| crystal | symmetry | theory | 400–700 nm absorption cross section per volume of a sphere in water in the small-particle limit [μm²/μm³] | 700–1350 nm absorption cross section per volume of a sphere in water in the small-particle limit [μm²/μm³] |
|---|---|---|---|---|
| Sc5TiCu6 | Immm | r2SCAN | 24 | 8.5 |
| Mg2Ti5C3 | R-3m, no. 166 | r2SCAN | 15 | 7.8 |
| CuPdTe2 | C2/m | r2SCAN | 29 | 5.4 |
| La2CuGa3 | P-6m2, no. 187 | r2SCAN | 19 | 6.6 |
| V6MnGe | Pm-3 | r2SCAN | 11 | 2.8 |
| BaIn2As | P4mm, no. 99 | r2SCAN+rVV10 | 9.7 | 3.9 |
| MgPt2AuO6 | Cmmm, no. 65 | r2SCAN | 4.3 | 5.1 |
| VCoNiAl | F-43m, no. 216 | r2SCAN | 8.4 | 3.0 |
| Fe5Pt | P4/mmm, no. 123 | r2SCAN | 15 | 5.1 |
| Pd6BiSb2 | P-62m | r2SCAN | 20 | 6.3 |
| Ba3Sn11 | Immm, no. 71 | r2SCAN | 13 | 3.8 |
| In5Sn4Bi | P4/mmm | r2SCAN | 4.9 | 1.6 |
| Y2NiAl6Si4 | R-3m, no. 166 | r2SCAN | 12 | 5.3 |
| CaYSi3 | Cmcm | r2SCAN | 18 | 5.7 |
| Ca5RhPd2 | Pbam, no. 55 | r2SCAN | 28 | 7.7 |
| V6CP2 | C2/m, no. 12 | r2SCAN | 13 | 4.0 |